DFT results

Formula	Symmetry	Functional	Remark	Highest zone-center phonon [cm⁻¹]
Ba3SmRu2O9	P63/mmc	r2SCAN meta-GGA	has imaginary modes; without LO-TO splitting	797